Computed values

compound; symmetry; method; me* [m_0]
magnesium fluorozirconate (MgZrF6); Cmcm, orthorhombic; r2SCAN; 19.00